- ordered Mg0.25Zn0.75WO4 in #3, free holes: HSE06+SOC absolute Seebeck coefficient S(T = 600 K) at doping level N = 1e+18 cm⁻³ 782 μV/K, absolute Seebeck coefficient S(T = 600 K) at doping level N = 1e+19 cm⁻³ 583 μV/K, absolute Seebeck coefficient S(T = 600 K) at doping level N = 1e+20 cm⁻³ 386 μV/K, absolute Seebeck coefficient S(T = 600 K) at doping level N = 1e+21 cm⁻³ 195 μV/K
- TaSbO5 in #15, free holes: HSE06+SOC absolute Seebeck coefficient S(T = 600 K) at doping level N = 1e+18 cm⁻³ 683 μV/K, absolute Seebeck coefficient S(T = 600 K) at doping level N = 1e+19 cm⁻³ 485 μV/K, absolute Seebeck coefficient S(T = 600 K) at doping level N = 1e+20 cm⁻³ 292 μV/K, absolute Seebeck coefficient S(T = 600 K) at doping level N = 1e+21 cm⁻³ 132 μV/K